First-principles data

At the BEEF-vdW level, RhSeBr [No. 156] shows a volume of the conventional unit cell (3 atoms) of 74.68 Å³.
At the r²SCAN level, Ir4MgLa2Ge3 [No. 115] shows a volume of the conventional unit cell (10 atoms) of 189.3 Å³.
At the r²SCAN level, Sc4Si3GeO14 [No. 6] shows a volume of the conventional unit cell of 251.1 Å³ and a number of formula units Z of 1.
According to r²SCAN, Zn3Au9Sr2 [No. 21] has a volume of the conventional unit cell (Z = 2) of 542.1 Å³.
At the r²SCAN level, B2 CuSc shows a volume of the conventional unit cell (Z = 1) of 33.90 Å³ and a volume per atom of 16.95 Å³.
At the PET-OMAD-S+D3(BJ) (machine-learned potential) level, VNb2TaO10 [No. 8] shows a volume of the conventional unit cell (Z = 2) of 359.9 Å³ and a volume per atom of 12.85 Å³.
At the AM05 level, LiSi [No. 71] shows a volume of the conventional unit cell (Z = 4) of 148.7 Å³ and a volume per atom of 18.59 Å³.
According to r2SCAN+rVV10, AgMnTe2 [P1] has a volume of the conventional unit cell of 213.8 Å³ and a number of atoms in the cell of 8.